crystal  space group  functional  remark  result
Fe4Ga4SiGe  No. 12  PBEsol  not the ground state  ΔH_mix relative to Fe2Ga2Ge (P-3m1) and Fe2Ga2Si (P-3m1) 7.061 meV per atom; ν_H 0.271; longitudinal sound velocity v_l (polycrystalline) 5.271 km s⁻¹; polycrystalline transverse sound velocity 2.956 km s⁻¹; Θ_D (elastic) 412.6 K
LaAlSe2  No. 6  r2SCAN  -  stiffness matrix element C44 45.9 GPa; stiffness matrix element C55 37.3 GPa; stiffness matrix element C66 49.9 GPa; stiffness matrix element C15 -5.9 GPa; stiffness matrix element C25 -2.6 GPa; stiffness matrix element C35 -4.6 GPa